- Tl2212 (Tl2Ba2CaCu2O8) in I4/mmm: r2SCAN+U hull distance 2 meV per atom, D_calc 7.28 g/cm^3, formation enthalpy with spin-orbit coupling -1.764 eV/atom; vs measured: density 7.46 g/cm³ (2212, theoretical density of ideal crystal)
- Zr3O3N2 in Cm, free carriers (electrons): r2SCAN + spin-orbit coupling Seebeck coefficient S at T = 300 K and doping concentration 1e+18 cm⁻³ -584 μV/K, Seebeck coefficient S at T = 300 K and doping concentration 1e+19 cm⁻³ -386 μV/K, Seebeck coefficient S at T = 300 K and doping concentration 1e+20 cm⁻³ -195 μV/K, Seebeck coefficient S at T = 300 K and doping concentration 1e+21 cm⁻³ -67 μV/K